Ba₂Rh₃Ir₂B₄ [Fmmm, No. 69] / r²SCAN / states at the Fermi level per eV per atom of its element (Ba 5d) 0.23 / states at the Fermi level per eV per atom of its element (Rh 4d) 0.46 / states at the Fermi level per eV per atom of its element (Ir 5d) 0.29 / states at the Fermi level per eV per atom of its element (B 2p) 0.38
ZrTi₂AuO [P4/mmm, No. 123] / r²SCAN / states at the Fermi level per eV per atom of its element (Zr 4d) 0.41 / states at the Fermi level per eV per atom of its element (Ti 3d) 0.68 / states at the Fermi level per eV per atom of its element (Au 5d) 0.067 / states at the Fermi level per eV per atom of its element (O 2p) 0.030
SrSn [Cmcm, No. 63] / r²SCAN / states at the Fermi level per eV per atom of its element (Sr 4d) 0.40 / states at the Fermi level per eV per atom of its element (Sn 5s) 0.032 / states at the Fermi level per eV per atom of its element (Sn 5p) 0.24
Sb₄As₃Se [Pm, No. 6] / r2SCAN+rVV10 / states at the Fermi level per eV per atom of its element (Sb 5s) 0.021 / states at the Fermi level per eV per atom of its element (Sb 5p) 0.47 / states at the Fermi level per eV per atom of its element (As 4s) 0.056 / states at the Fermi level per eV per atom of its element (As 4p) 0.12 / states at the Fermi level per eV per atom of its element (Se 4p) 0.22
LaHf₂Co₉ [R3̄m, No. 166] / r²SCAN / states at the Fermi level per eV per atom of its element (La 5d) 0.45 / states at the Fermi level per eV per atom of its element (La 4f) 0.10 / states at the Fermi level per eV per atom of its element (Hf 5d) 0.59 / states at the Fermi level per eV per atom of its element (Co 3d) 0.93
ZrTiAsP [P6̄m2, No. 187] / r²SCAN / states at the Fermi level per eV per atom of its element (Zr 4d) 0.46 / states at the Fermi level per eV per atom of its element (Ti 3d) 0.74 / states at the Fermi level per eV per atom of its element (As 4s) 0.004 / states at the Fermi level per eV per atom of its element (As 4p) 0.042 / states at the Fermi level per eV per atom of its element (P 3p) 0.029
Nb₃Mo₂Au [P4/mmm, No. 123] / r²SCAN / states at the Fermi level per eV per atom of its element (Nb 4d) 1.07 / states at the Fermi level per eV per atom of its element (Mo 4d) 0.63 / states at the Fermi level per eV per atom of its element (Au 5d) 0.31
LaRh2SnGe [P4/nmm] / r²SCAN / states at the Fermi level per eV per atom of its element (La 5d) 0.67 / states at the Fermi level per eV per atom of its element (La 4f) 0.079 / states at the Fermi level per eV per atom of its element (Rh 4d) 0.54 / states at the Fermi level per eV per atom of its element (Sn 5s) 0.033 / states at the Fermi level per eV per atom of its element (Sn 5p) 0.45 / states at the Fermi level per eV per atom of its element (Ge 4s) 0.063
Y₂Pd₂Si₃ [Cmcm, No. 63] / r²SCAN / states at the Fermi level per eV per atom of its element (Y 4d) 0.55 / states at the Fermi level per eV per atom of its element (Pd 4d) 0.32 / states at the Fermi level per eV per atom of its element (Si 3p) 0.32
Y₁₀RuAg₃ [P6₃/mmc, No. 194] / r²SCAN / states at the Fermi level per eV per atom of its element (Y 4d) 0.94 / states at the Fermi level per eV per atom of its element (Ru 4d) 0.32 / states at the Fermi level per eV per atom of its element (Ag 4d) 0.040
Mg14NiSn [P-6m2] / r²SCAN / states at the Fermi level per eV per atom of its element (Ni 3d) 0.45 / states at the Fermi level per eV per atom of its element (Sn 5s) 0.049 / states at the Fermi level per eV per atom of its element (Sn 5p) 0.41
Tm₂Au₂Sn [P4₂/mnm, No. 136] / r²SCAN / states at the Fermi level per eV per atom of its element (Tm 5d) 0.37 / states at the Fermi level per eV per atom of its element (Au 5d) 0.034 / states at the Fermi level per eV per atom of its element (Sn 5s) 0.025 / states at the Fermi level per eV per atom of its element (Sn 5p) 0.23